MgAl2O4(100)/Cu(100) junction | r2SCAN+rVV10 (remark: this method missed its lab check) | out-of-plane optical permittivity ε∞,⊥ of the film: 2.94